Q: What does PBE give for WOs3 [Pnma, No. 62]?
A: The unit cell volume (Z = 4) is 236.0 Å³.